Calculated properties

* Lu2PdAg in P4/mmm: PBEsol+DMFT electronic specific-heat coefficient γ 6.012 mJ/(mol K²)
* La4Pd3Te8 in P-4m2: r²SCAN+rVV10 energy above the ground-state hull 63 meV per atom, crystal binding energy relative to isolated atoms 4.68 eV atom⁻¹, DOS at the Fermi level 0.14 per eV per atom, bare linear specific-heat coefficient γ_b 5.1 mJ/(mol K²), crystal density 7.75 g/cc, DFT+SOC formation energy -1.318 eV atom⁻¹
* amorphous Ge23Si6Se71: r²SCAN+rVV10 (remark: a learned potential made the glass) vibrational entropy at 300 K 4.70 k_B per atom, ZPE 30.6 meV per atom
* Li2Cu2TiTe4 in C2/m: r²SCAN+rVV10 energy above the ground-state hull 85 meV per atom, crystal binding energy relative to isolated atoms 3.57 eV atom⁻¹, DOS at the Fermi level 0.16 per eV per atom, bare linear specific-heat coefficient γ_b 3.33 mJ/(mol K²), crystal density 5.78 g/cc, DFT+SOC formation energy -0.626 eV atom⁻¹
* Ni2CuIn in P4/mmm: DFT-PBEsol lowest ω_opt(Γ) (< 0 if imaginary) 125.4 cm-1, mean linear thermal expansivity at 300 K 13.44 10⁻⁶/K, Grüneisen constant γ at 300 K 2.139, constant-pressure heat capacity (Cp) at 300 K 97.80 J/(mol K), entropy S at T = 298.15 K 132.48 J/(mol K)
* Ba3Au4Sb4 in Immm: r²SCAN+rVV10 energy above the ground-state hull 70 meV per atom, crystal binding energy relative to isolated atoms 3.82 eV atom⁻¹, DOS at the Fermi level 0.30 per eV per atom, bare linear specific-heat coefficient γ_b 7.9 mJ/(mol K²), crystal density 8.79 g/cc, DFT+SOC formation energy -0.817 eV atom⁻¹
* Y4Pd3 in R-3m: DFT-r2SCAN energy above the ground-state hull 73 meV per atom, crystal binding energy relative to isolated atoms 4.83 eV atom⁻¹, DOS at the Fermi level 0.69 per eV per atom, bare linear specific-heat coefficient γ_b 11.34 mJ/(mol K²), crystal density 6.67 g/cc
* Cs2Gd6N2Te7 in C2/m: r²SCAN+rVV10 heat capacity at constant volume (50 K) 216 J/(mol K), heat capacity at constant volume (100 K) 321 J/(mol K), heat capacity at constant volume (200 K) 381 J/(mol K), heat capacity at constant volume (298 K) 401 J/(mol K), heat capacity at constant volume (600 K) 418 J/(mol K), heat capacity at constant volume (1000 K) 422 J/(mol K)
* SrCeN2 in R-3m: DFT-r2SCAN heat capacity at constant volume (50 K) 19.6 J/(mol K), heat capacity at constant volume (100 K) 49.6 J/(mol K), heat capacity at constant volume (200 K) 78.4 J/(mol K), heat capacity at constant volume (298 K) 88.8 J/(mol K), heat capacity at constant volume (600 K) 96.8 J/(mol K), heat capacity at constant volume (1000 K) 98.8 J/(mol K)
* PaP2 in P4/nmm: DFT-r2SCAN energy above the ground-state hull 6 meV per atom, crystal binding energy relative to isolated atoms 5.55 eV atom⁻¹, DOS at the Fermi level 0.55 per eV per atom, bare linear specific-heat coefficient γ_b 3.87 mJ/(mol K²), crystal density 8.29 g/cc, DFT+SOC formation energy -1.185 eV atom⁻¹
* Nb2MoS2Se4 in P3m1, under uniaxial strain of +1.2% in the [11-20] direction: PBEsol+DMFT electronic specific-heat coefficient γ 15.876 mJ/(mol K²)
* VCuGa2 in P4/mmm: DFT-r2SCAN energy above the ground-state hull 23 meV per atom, crystal binding energy relative to isolated atoms 3.78 eV atom⁻¹, DOS at the Fermi level 0.20 per eV per atom, bare linear specific-heat coefficient γ_b 1.88 mJ/(mol K²), crystal density 7.82 g/cc